{"formula": "Pb3Cs4F10", "sg": "I4/mmm, no. 139", "xc": "HSE06 with spin-orbit coupling", "spin splitting at the conduction edge in HSE06 [meV]": 0.000, "band gap with spin-orbit coupling in HSE06 [eV]": 3.09, "spin splitting at the valence edge in HSE06 [meV]": 0.000, "linear coefficient of the valence edge's spin splitting in HSE06 [eV Å]": 0.00, "linear coefficient of the conduction edge's spin splitting in HSE06 [eV Å]": 0.00, "excess of the least direct gap over the band gap with spin-orbit coupling in HSE06 [eV]": 0.00}